Simulation summary

| compound | symmetry | functional | remark | result |
|---|---|---|---|---|
| Sc3Sb2S | P-3m1 | DFT (r2SCAN) | - | magnetic moment 0.00 μB per formula unit |
| Ge2SiO6 | P42/mnm | DFT (r2SCAN) | - | total magnetic moment per formula unit 0.00 μB |
| BaSb2 | P21/m | DFT (PBE) | - | net moment 0.00 μB/formula unit |
| δ-LiV2O5 | Cmcm | PBE0 | - | net magnetic moment 1.00 μB/formula unit |
| VK3O3 | P213 | PBE+U | - | net moment 0.00 μB/formula unit |
| Ir2FeNb | P4/mmm | mTASK | other calculations of this phase find no net moment | net moment 2.46 μB/formula unit |
| Al3CuMn2 | C2/m | DFT (r2SCAN) | - | net magnetic moment 0.00 μB/formula unit |
| PtPdCo5V | Amm2 | DFT (r2SCAN) | - | magnetic moment 7.26 μB/formula unit |
| NiCu2Ir2 | R-3m | DFT-LDA | - | total magnetic moment per formula unit 0.00 μ_B |
| FeMn2NaO4 | I-4 | r2SCAN+U | - | net magnetic moment 5.00 μB per formula unit |
| NdCu4Al8 | I4/mmm | DFT (r2SCAN) | 4f moments left out | total magnetic moment per formula unit 0.00 μB |
| Mn2Sc2SiF6 | Fd-3m | r2SCAN+U | - | net magnetic moment 10.00 μB/formula unit |
| Gd3Sc3TeO12 | R3 | hybrid DFT (HSE06) | another spin order may be lower | magnetic moment per formula unit 21.00 μB |
| Cr2Ge | Cmcm | DFT (r2SCAN) | - | total magnetic moment 0.00 μB/formula unit |
| Ti4HfN4 | C2/m | DFT (r2SCAN) | - | total spin moment 0.00 μB/formula unit |
| PdDy2BaO5 | P4/mbm | hybrid DFT (HSE06) | 4f moments left out | total magnetic moment 0.00 μB per formula unit |
| PuAl2CeO6 | I-42m | r2SCAN+U | - | net magnetic moment 6.0 μB per formula unit |
| Li5Ho6CuO12 | P21/m | DFT (r2SCAN) | 4f moments left out | total magnetic moment 0.00 μB per formula unit |
| Pt2IrCa3Sr3 | P-62m | DFT (r2SCAN) | - | total magnetic moment 0.00 μB per formula unit |
| CdAg4Dy | F-43m | DFT (r2SCAN) | 4f moments left out | total spin moment 0.00 μB per formula unit |
| CoMnB8 | P2/m | rSCAN | - | total magnetic moment per formula unit 1.74 μ_B |
| MnCl2 | C2/m | DFT (PBEsol) | - | net moment 0.00 μB/formula unit |
| In2SbTe5 | P-3m1 | r2SCAN+rVV10 | - | total spin moment 0.00 μB per formula unit |
| Tl2IBr | P4/mmm | r2SCAN+rVV10 | - | net moment 0.00 μB/formula unit |